{"compound": "Mg8Rh2Au", "space_group": "C2/m", "system": "(001) surface, 6.2 Å film", "method": "BEEF-vdW", "electron work function [eV]": 3.53}
{"compound": "Sc₂Zn₂Ga₃", "space_group": "Cmcm, no. 63", "method": "r²SCAN", "main component V_zz of the EFG tensor at Zn [×10²¹ V/m²]": -2.72, "η of the EFG at Zn": 0.56, "magnitude of the Zn quadrupole coupling constant [MHz]": 8.03, "maximum zinc nuclear quadrupole resonance (NQR) frequency [MHz]": 2.28}
{"compound": "K₃Cd₂RhO₆", "space_group": "C2/m, no. 12", "method": "r²SCAN", "average volume per atom [Å³ per atom]": 14.3}
{"compound": "Ga₈SbAs₇", "space_group": "F4̄3m, no. 216", "method": "r²SCAN", "second-order elastic constant C11 [GPa]": 112, "second-order elastic constant C12 [GPa]": 47.7, "second-order elastic constant C44 [GPa]": 57.1}
{"compound": "Ti₃C₂As", "space_group": "P6₃/mmc, no. 194", "method": "PET-OMat-S (machine-learned potential)", "frequency of the lowest Γ-point optical mode (negative values denote imaginary frequencies) [cm⁻¹]": 91.04}
{"compound": "Na₂MnTe₂", "space_group": "Ibam, no. 72", "method": "r²SCAN+rVV10", "average volume per atom [Å³ per atom]": 28.7}
{"compound": "Ca₂La₇", "space_group": "P3̄1m, no. 162", "method": "r²SCAN", "magnetic moment per atom [μB/atom]": 0.00}
{"compound": "Rb₂TcBrCl₅", "space_group": "I4mm, no. 107", "method": "r²SCAN+rVV10", "mean net atomic charge of Rb from Bader analysis [e]": 0.88, "mean net atomic charge of Tc from Bader analysis [e]": 1.67, "mean net atomic charge of Br from Bader analysis [e]": -0.50, "mean net atomic charge of Cl from Bader analysis [e]": -0.58}